| Compound | Space group | Case | Method | Result |
|---|---|---|---|---|
| BiPdTh | F-43m, no. 216 | element: Pd | r2SCAN, with a core hole | mean EB(Pd 3d5/2) with the core hole included 337.36 eV; range of Pd 3d5/2 core-level binding energies across sites 0.00 eV |
| InO3Sc | C2/m, no. 12 | (100) surface plane, slab thickness = 17.5 Å | PBE | calculated smallest direct gap 2.094 eV |
| CoSiV | F-43m, no. 216 | under biaxial strain of +3% in the (001) plane, other dimensions fixed | r2SCAN | lowest zone-center optical phonon frequency (negative if imaginary) 266.1 cm⁻¹ |
| Cs2TiO3 | Cmce | - | r2SCAN | density 4.41 g/cm^3; E_hull (compound itself excluded from the hull) -33 meV atom⁻¹; atomization energy per atom 5.05 eV atom⁻¹ |